Calculated properties

TlBa₂MnCl₈ (space group P1̄, No. 2) by r2SCAN+U+rVV10 -> magnitude of the Mn spin magnetic moment with spin-orbit coupling 3.78 μ_B, total ms (with SOC) 4.00 μB per formula unit
Hf₄FeCu₃ (space group Pmmm, No. 47) by DFT-r2SCAN -> magnitude of the Hf spin magnetic moment with spin-orbit coupling 0.28 μ_B, magnitude of the Fe spin magnetic moment with spin-orbit coupling 1.63 μ_B, total ms (with SOC) 0.85 μB per formula unit
FePdTeO6 (space group P42nm) by DFT-r2SCAN -> magnitude of the Fe spin magnetic moment with spin-orbit coupling 3.79 μ_B, magnitude of the Pd spin magnetic moment with spin-orbit coupling 0.48 μ_B
Mn3VTe8 (space group R-3m) by r2SCAN+rVV10 -> magnitude of the Mn spin magnetic moment with spin-orbit coupling 3.61 μ_B, magnitude of the V spin magnetic moment with spin-orbit coupling 1.87 μ_B, magnitude of the Te spin magnetic moment with spin-orbit coupling 0.18 μ_B, total ms (with SOC) 11.12 μB per formula unit
Fr₂TaAt₆ (space group I4/mmm, No. 139) by r2SCAN+rVV10 -> magnitude of the Ta spin magnetic moment with spin-orbit coupling 0.70 μ_B
PbFeP2O7 (space group P21/c) by r2SCAN+U -> magnitude of the Fe spin magnetic moment with spin-orbit coupling 3.42 μ_B
CsK₂Yb(PO₄)₂ (space group P3̄m1, No. 164) by DFT-r2SCAN -> magnitude of the Yb spin magnetic moment with spin-orbit coupling 0.85 μ_B, total ms (with SOC) 0.92 μB per formula unit
Tl3ScPa2Te6 (space group C2/m) by r2SCAN+rVV10 -> magnitude of the Sc spin magnetic moment with spin-orbit coupling 0.27 μ_B, magnitude of the Pa spin magnetic moment with spin-orbit coupling 1.25 μ_B, total ms (with SOC) 3.81 μB per formula unit
Mn₂Co₂IrPdAl₂ (space group P4̄m2, No. 115) by DFT-r2SCAN -> magnitude of the Mn spin magnetic moment with spin-orbit coupling 3.45 μ_B, magnitude of the Co spin magnetic moment with spin-orbit coupling 1.32 μ_B, magnitude of the Pd spin magnetic moment with spin-orbit coupling 0.23 μ_B, total ms (with SOC) 9.25 μB per formula unit
Tl₂U₂HfTe₆ (space group C2/m, No. 12) by r2SCAN+rVV10 -> magnitude of the U spin magnetic moment with spin-orbit coupling 2.54 μ_B, total ms (with SOC) 5.78 μB per formula unit
SrCuOsO₅ (space group C2/c, No. 15) by DFT-r2SCAN -> magnitude of the Os spin magnetic moment with spin-orbit coupling 0.43 μ_B, total ms (with SOC) 0.90 μB per formula unit
CaPdNpO6 (space group P-31c) by DFT-r2SCAN -> magnitude of the Np spin magnetic moment with spin-orbit coupling 0.95 μ_B, total ms (with SOC) 0.94 μB per formula unit